First-principles data

Formula  Space group  Theory  Elastic constant C44 [GPa]  Elastic constant C55 [GPa]  Elastic constant C66 [GPa]
Sr3Zn4  Immm  r²SCAN  13.5  9.3  17.8